Within HSE06, HfRhIrSn (space group F-43m) is found to have a minimum optical phonon frequency ω_min at the Γ point (imaginary modes negative) of 37.45 cm-1.